Task: estimate the r²SCAN result for a Ga₃Ni₄Sc₂(1 3 1) slab (Cmce, No. 64) (no spin).
Answer: WF 4.26 eV

Q: What does r²SCAN give for a CoMnB(0 1 2) slab (Pnma, No. 62)?
A: The WF is 4.46 eV.

Q: What does r²SCAN give for an ordered W₀.₇₅Mo₀.₂₅(1 0 0) slab (Fm3̄m, No. 225) (outermost layer WMo, subsurface 2 W)?
A: The WF is 3.95 eV.

Experiment gives CrB2 (P6/mmm) a work function of 3.2 eV (298 K).
Q: What does HSE06 give for an AlB2-type CrB₂(101̄1) slab (3.9 Å film) (remark: doubtful)?
A: The WF is 5.13 eV.

Task: estimate the r²SCAN result for the (201) surface of lautite (CuAsS) (Pnma).
Answer: WF 4.61 eV

Q: What does r²SCAN give for a MnAgS₂(0 0 1) slab (C2/m, No. 12) (outermost layer S, subsurface Mn)?
A: The WF is 6.11 eV.

Task: estimate the r²SCAN result for a DyP₅(1 0 1̄) slab (P2₁/m, No. 11) (outermost layer 2 P, subsurface DyP₂).
Answer: WF 4.99 eV

Q: What does r2SCAN+D3(BJ) give for a 2D sheet of Sn₂TaZrSe₈ (P2/m, No. 10) (2 layers) (remark: doubtful: the cells may differ in a second way, such as a distortion that only some of them made, so their differences needn't come from the stated change)?
A: The WF is 5.57 eV.